DFT results

According to r2SCAN+rVV10 shifted to the HSE06 gap, As2O3 (P21) has a static refractive index n(0) of 1.93, a high-frequency dielectric constant of 3.72, a 589 nm refractive index of 1.97, an optical birefringence (λ → ∞) of 0.102, a birefringence value (Δn) at λ = 589 nm of 0.116 and an Abbe no. of 28. Experiment gives As2O3 (claudetite, P21/c) a size of the birefringence of 0.14 (greatest minus least index). Experiment gives As2O3 (isotropic, octahedral form, Fd-3m) a refractive index of 1.755 (at 589 nm, made by sublimation).

According to HSE, SrAl4S7 (#31) has a theoretical band gap of 4.41 eV.

At the PET-OMat-S (machine-learned potential) level, RuCo2NiSi8 (#123) (under biaxial strain of +1% in the (001) plane) shows a strain-induced change in total energy of 1.608 meV atom⁻¹ and a ⟨σ_∥⟩ (tension positive) of 1.937 GPa.

According to r²SCAN, MgZrPt2Bi2 (#122) has a ΔE_f of -0.76 eV/atom.

At the r2SCAN+rVV10 level, La3SbI3 (#214) shows an ε_2 at 0.5 eV excluding the intraband (Drude) term of 49, an ε_2 at 0.75 eV excluding the intraband (Drude) term of 29, an ε_2 at 1 eV excluding the intraband (Drude) term of 13, an ε_2 at 1.25 eV excluding the intraband (Drude) term of 6.2, an ε_2 at 1.5 eV excluding the intraband (Drude) term of 3.8 and an ε_2 at 2 eV excluding the intraband (Drude) term of 3.5.

According to r²SCAN, FeCoGa2 (I4/mmm) has a bulk modulus B of 156 GPa.

According to r2SCAN+rVV10, CsBaP (Pnma) has a shear modulus of 11 GPa and a Young's modulus E of 28 GPa.

According to PET-OMat-S (machine-learned potential), Ag5Si (#189) (remark: without LO-TO splitting) has a top zone-centre optical mode of 165 cm⁻¹.

At the r2SCAN with HSE06 band edges level, S on P's site in Ag2P3 (C2/m) (site 8j at 0.17 0.38 0.68, in the growth that favours it most) shows a defect formation enthalpy with the Fermi energy at midgap of 0.93 eV.

According to r2SCAN+U+rVV10, Tl3V2Cl7 (Cmmm) has an absolute value of the spin moment μ_S at the V site (SOC included) of 2.45 Bohr magnetons.

According to HSE, Li6Be3(BO3)4 (#2) has a theoretical band gap of 7.47 eV.

According to r²SCAN, Mg6Pt2In (#71) has a Mg–Pt nearest-neighbor distance of 2.62 angstrom, a Pt–In nearest-neighbor distance of 2.69 angstrom and a Mg–In nearest-neighbor distance of 3.04 angstrom.

According to r2SCAN+rVV10 with HSE06 band edges, Au (100) on a NaCl (100) substrate (remark: this method failed a lab check: a barrier's change between two metals on one substrate) has an n-SBH of 3.30 eV and a p-SBH of 3.38 eV.

At the r2SCAN+U level, NaVMo2O8 (#12) shows an electron effective mass m* of 5.30 m0.

At the r²SCAN level, La6CoGa3 (#14) shows a Drude plasma energy ħΩ_p of 1.91 eV, a square root of the mean-square Fermi velocity of 1.98 ×10⁵ m/s, a ρλ of 29.2 ×10⁻¹⁶ Ω m², a lowest plasma frequency ω_p of 1.76 eV, a maximum plasma frequency of 2.10 eV and a product of bulk resistivity and mean free path (ρ_0λ) along the optimal axis of 24.7 ×10⁻¹⁶ Ω m².

At the r²SCAN level, CaBi2O4 (#43) shows a Bi–O nearest-neighbor distance of 2.16 angstrom and a Ca–O nearest-neighbor distance of 2.35 angstrom.

At the SevenNet-0 (machine-learned potential) level, Sr3CaH8 (I4/mmm) shows a Hill shear modulus of 22.85 GPa, a Young's modulus E in the Hill approximation of 56.23 GPa, a c11 of 64.82 GPa, a c12 of 20.06 GPa, a c13 of 19.85 GPa and a c33 of 63.78 GPa.

According to PET-OMat-S (machine-learned potential), Cs4Na2Li2TeSe3 (#42) has a frequency of the lowest Γ-point optical mode (negative values denote imaginary frequencies) of 29.74 cm⁻¹.

According to r²SCAN, Pt2Ag2Au5 (#2) has a reflectance at 450 nm of 54 %, a reflectance at 550 nm of 60 %, a reflectance at 633 nm of 64 % and a reflectance at 650 nm of 65 %.

According to r²SCAN, Zr3AuS (Cmcm) has a theoretical band gap of 0.00 eV.

According to r²SCAN, Ti8RhPd3 (#123) has a hyperbolic bandwidth of 0.00 eV and a mean imaginary part of the interband dielectric function from 800 to 2500 nm of 40.

According to r²SCAN, vacancy-assisted diffusion of substitutional zinc on gallium sites in wurtzite gallium(III) nitride (q=-4) (remark: The guest and the vacancy have formal charges of one sign, so they may repel, and be kept together only by the definition; this method missed its lab check) has a ΔE_m for migration in the (0 0 1) plane of 2.21 eV.

According to GGA-PBEsol, MgZn3SeSTe2 (#5) has a mixing energy relative to MgZn3Se2Te2 and MgZn3S2Te2 in the Pmm2 structure of 0.495 meV atom⁻¹.

At the r2SCAN+rVV10 level, C7H8N6O2S (#2) shows a ΔE_f of -0.05 eV/atom.